Simulation summary

bond-order (force field) run on zincblende GaAs (space group F-43m), +3% (111) biaxial strain finished: strain energy E_s = 18.93 meV atom⁻¹, average in-plane stress (σ_xx + σ_yy)/2 (tensile > 0) = 4.290 GPa
DFT-r2SCAN run on LiPbSb (space group P4/nmm) finished: magnetic moment per atom = 0.00 μ_B/atom
DFT-HSE06 run on Li3TaS4 (space group I-43m) finished: mean atomic volume = 19.5 A^3/atom
DFT-r2SCAN run on Sb6O13 (space group Cm) finished: calculated minimum direct energy gap = 2.56 eV